First-principles data

Q: What does a learned potential, harmonic, at constant volume, on a structure that the potential relaxed and DFT didn't give for Ti2O (space group Pnnm, no. 58)?
A: The harmonic vibrational heat capacity at T = 298 K using a machine-learning force field (MLFF) is 60.0 J/(mol K).

Task: estimate the a learned potential, harmonic, at constant volume, on a structure that the potential relaxed and DFT didn't result for GeIr2OsSe5 (space group Pca2_1, no. 29) (element: Ge).
Answer: harmonic vibrational heat capacity at T = 298 K using a machine-learning force field (MLFF) 207.0 J/(mol K)

Q: What does a learned potential, harmonic, at constant volume, on a structure that the potential relaxed and DFT didn't give for two-layer pseudowollastonite (CaSiO3) (space group C2/c)?
A: The harmonic vibrational heat capacity at T = 298 K using a machine-learning force field (MLFF) is 85.0 J/(mol K).
Experimentally, it has a heat capacity of 20.669 cal/(mol K) (pseudowollastonite, 298 K).

Q: What does a learned potential, harmonic, at constant volume, on a structure that the potential relaxed and DFT didn't give for Rb2Sn2O3 (space group R-3m, no. 166)?
A: The harmonic vibrational heat capacity at T = 298 K using a machine-learning force field (MLFF) is 154.7 J/(mol K).